Computed values

formula	space group	case	theory	r²SCAN adsorption energy E_ads of molecularly adsorbed CO2 [eV]
In4PbBi4 intermetallic	I4/m	(110)-oriented surface	r2SCAN	-0.09